Computed values

Si: silicon with 1 C and 2 H added, structure b1b8bf; PBEsol; energy relative to the starting structure 0.96 eV